Calculated properties

Within GGA-PBE, Pt3CoGe2Si2 (Pm, No. 6) is found to have a unit-cell volume of 122.2 Å³ and a number of atoms in the cell of 8.